{"formula": "GaY₅Se₄", "sg": "I4/m", "xc": "DFT (r2SCAN)", "plasma frequency [eV]": 3.80, "rms Fermi velocity [×10⁵ m/s]": 6.65, "resistivity times mean free path [×10⁻¹⁶ Ω m²]": 23.0, "lowest plasma frequency [eV]": 3.59, "highest plasma frequency [eV]": 4.18, "resistivity times mean free path along best axis [×10⁻¹⁶ Ω m²]": 19.2}
{"formula": "Sc5SiS5", "sg": "C2/m", "xc": "DFT (r2SCAN)", "plasma frequency [eV]": 2.89, "rms Fermi velocity [×10⁵ m/s]": 5.52, "resistivity times mean free path [×10⁻¹⁶ Ω m²]": 33.1, "lowest plasma frequency [eV]": 2.65, "highest plasma frequency [eV]": 3.28, "resistivity times mean free path along best axis [×10⁻¹⁶ Ω m²]": 26.4}
{"formula": "SrLa2Ag2", "sg": "P4/mbm", "xc": "DFT (r2SCAN)", "plasma frequency [eV]": 2.63, "rms Fermi velocity [×10⁵ m/s]": 2.58, "resistivity times mean free path [×10⁻¹⁶ Ω m²]": 20.0, "lowest plasma frequency [eV]": 2.57, "highest plasma frequency [eV]": 2.73, "resistivity times mean free path along best axis [×10⁻¹⁶ Ω m²]": 17.6}
{"formula": "AuPd₂RhMg₄", "sg": "R3̄m", "xc": "DFT (r2SCAN)", "plasma frequency [eV]": 6.41, "rms Fermi velocity [×10⁵ m/s]": 7.80, "resistivity times mean free path [×10⁻¹⁶ Ω m²]": 10.0, "lowest plasma frequency [eV]": 6.27, "highest plasma frequency [eV]": 6.48, "resistivity times mean free path along best axis [×10⁻¹⁶ Ω m²]": 9.91}
{"formula": "Pd₁₄TaMg", "sg": "P4/mmm", "xc": "DFT (r2SCAN)", "plasma frequency [eV]": 3.98, "rms Fermi velocity [×10⁵ m/s]": 3.31, "resistivity times mean free path [×10⁻¹⁶ Ω m²]": 12.7, "lowest plasma frequency [eV]": 3.66, "highest plasma frequency [eV]": 4.13, "resistivity times mean free path along best axis [×10⁻¹⁶ Ω m²]": 12.1}
{"formula": "Sc₆GeAs₂Se₃", "sg": "C2/m", "xc": "DFT (r2SCAN)", "plasma frequency [eV]": 4.02, "rms Fermi velocity [×10⁵ m/s]": 6.41, "resistivity times mean free path [×10⁻¹⁶ Ω m²]": 19.9, "lowest plasma frequency [eV]": 3.79, "highest plasma frequency [eV]": 4.19, "resistivity times mean free path along best axis [×10⁻¹⁶ Ω m²]": 18.6}
{"formula": "Mo₅V₄Zr", "sg": "P4/mmm", "xc": "DFT (r2SCAN)", "plasma frequency [eV]": 5.98, "rms Fermi velocity [×10⁵ m/s]": 4.90, "resistivity times mean free path [×10⁻¹⁶ Ω m²]": 7.45, "lowest plasma frequency [eV]": 4.21, "highest plasma frequency [eV]": 6.68, "resistivity times mean free path along best axis [×10⁻¹⁶ Ω m²]": 5.99}
{"formula": "Pt₃Pd₄Mg₂", "sg": "C2/m", "xc": "DFT (r2SCAN)", "plasma frequency [eV]": 3.07, "rms Fermi velocity [×10⁵ m/s]": 2.57, "resistivity times mean free path [×10⁻¹⁶ Ω m²]": 16.5, "lowest plasma frequency [eV]": 2.73, "highest plasma frequency [eV]": 3.55, "resistivity times mean free path along best axis [×10⁻¹⁶ Ω m²]": 13.7}